Computed values

crystal; symmetry; method; bulk modulus [GPa]
Ba4Zn3; R-3m; r2SCAN meta-GGA; 17
C24H22Cl2N4O6; P-1; r2SCAN+rVV10; 17
Ba2HfPdO6; Fm-3m; PET-OMat-S+D3(BJ) (machine-learned potential); 156
tetragonal Rh6 Ti1 W1; #123; r2SCAN meta-GGA; 283
monoclinic Co2 Pd7 Te6; #5; r2SCAN meta-GGA; 78
monoclinic Cd4 Mg1 Se5 Te1 Zn1; #8; DFT (PBEsol); 50
cubic Ca3 Ga2 O12 V3; #230; r2SCAN meta-GGA; 141
Rb2LiGaAs2; Ibam; r2SCAN+rVV10; 26
monoclinic As2 Au2 Ba1; #11; r2SCAN meta-GGA; 76
cubic As1 Cs2 Rb1; #225; AM05; 10
orthorhombic Ag4 Sb4 Sr3; #71; r2SCAN+rVV10; 57
tetragonal Ca1 Ir1 Rh1; #91; r2SCAN meta-GGA; 155
orthorhombic V1 W3; #71; SevenNet-l3i5 (machine-learned potential); 294
HfZr2Pt4Sb4; I-42m; r2SCAN meta-GGA; 125
monoclinic scandium tantalate; #14; DFT (PBEsol); 208
MnCo3Al2; P4/mmm; r2SCAN meta-GGA; 184